DFT results

Task: estimate the r²SCAN result for Bi1 Nb1 O6 Zr1 (P-31c).
Answer: effective mass of electrons 0.90 m₀

Q: What does HSE give for RbKLiAs (P21/m)?
A: The effective mass of electrons is 0.18 m₀.

Task: estimate the r²SCAN+rVV10 result for C18H20CdN6O8 (P-1).
Answer: effective mass of electrons 9.30 m₀

Q: What does HLE16 give for Br4 Cl2 In1 Li2 Rb1 (P-1)?
A: The effective mass of electrons is 2.00 m₀.

Q: What does GGA-PBEsol give for H6 K1 Ru1 Y1 (F-43m)?
A: The effective mass of electrons is 0.69 m₀.

Q: What does r²SCAN+U+rVV10 give for Cd1 Cl6 K1 Ni1 (C2)?
A: The effective mass of electrons is 6.60 m₀.

Task: estimate the HLE17 result for Mg3 Se1 Te2 (Immm) (remark: doubtful).
Answer: effective mass of electrons 0.27 m₀

Task: estimate the r²SCAN+D3(BJ) result for H6 Li3 Na1 Rb2 (C2).
Answer: effective mass of electrons 0.53 m₀